## TaSeS (space group P63mc)
PBEsol results
conventional cell volume: 237.8 Å³
number of formula units Z: 4

## AuBiO2 (space group P4mm, tetragonal)
PBE results
conventional cell volume: 66.04 Å³
number of atoms in the cell: 4

## AgHfO5V (space group C2/c, monoclinic)
HISS results
conventional cell volume: 459.8 Å³
number of atoms in the cell: 32

## InN (indium(III) nitride)
PET-OMat-S (machine-learned potential) results
conventional cell volume: 64.35 Å³
number of atoms in the cell: 4